SrCuScTe2S (Cmcm, no. 63) by r2SCAN shifted to the HSE06 gap -> calculated offset of the absorption onset above the band gap 0.52 eV, photon energy at which the direct absorption coefficient reaches 10 μm⁻¹ 2.44 eV, absorption coefficient at 589 nm from direct transitions 7.4 per μm, ideal solar cell efficiency for a 0.5 μm thick absorber with direct absorption only 18.3 %
Sc2NpPuO8 (Cmmm) by r2SCAN shifted to the HSE06 gap -> calculated offset of the absorption onset above the band gap 0.23 eV, photon energy at which the direct absorption coefficient reaches 10 μm⁻¹ 3.15 eV, absorption coefficient at 589 nm from direct transitions 0.00 per μm, ideal solar cell efficiency for a 0.5 μm thick absorber with direct absorption only 4.6 %
BaOsTeO6 (P312, no. 149) by r2SCAN shifted to the HSE06 gap -> calculated offset of the absorption onset above the band gap 0.00 eV, photon energy at which the direct absorption coefficient reaches 10 μm⁻¹ 1.32 eV, absorption coefficient at 589 nm from direct transitions 18 per μm, ideal solar cell efficiency for a 0.5 μm thick absorber with direct absorption only 33.2 %
KTlIn2Cl4 (P2/m) by r2SCAN+rVV10 shifted to the HSE06 gap -> calculated offset of the absorption onset above the band gap 0.07 eV, photon energy at which the direct absorption coefficient reaches 10 μm⁻¹ 3.55 eV, absorption coefficient at 589 nm from direct transitions 0.00 per μm, ideal solar cell efficiency for a 0.5 μm thick absorber with direct absorption only 10.1 %